Calculated properties

When Mn7SbO8(AsO4) [Imma] is calculated with r2SCAN+U, the energy above the ground-state hull is 0.0 meV per atom, the crystallographic density D_x is 5.01 g/cm3 and the formation energy E_f calculated with spin–orbit coupling (SOC) is -1.928 eV/atom. In experiments on it, the density is 5.14 g/cm³ (manganostibite, single crystal, X-ray density for ideal formula, X-ray diffraction).
When C30H34 [#2] is calculated with r2SCAN+rVV10, the energy above the ground-state hull is 145 meV per atom, the cohesive energy of the solid is 4.88 eV/atom and the crystallographic density D_x is 1.20 g/cm3.
When AcInSe3 [C2/m] is calculated with r2SCAN+rVV10, the energy above the ground-state hull is 49 meV per atom, the cohesive energy of the solid is 4.41 eV/atom, the crystallographic density D_x is 6.44 g/cm3 and the formation energy E_f calculated with spin–orbit coupling (SOC) is -1.489 eV/atom.
When PbCu2SiS4 [P3221] is calculated with r²SCAN, the energy above the ground-state hull is 17 meV per atom, the cohesive energy of the solid is 3.97 eV/atom, the crystallographic density D_x is 5.09 g/cm3 and the formation energy E_f calculated with spin–orbit coupling (SOC) is -0.546 eV/atom. In the lab, PbCu2SiS4 (α, trigonal) shows a density of 5.0664 g/cm³ (calculated from X-ray cell).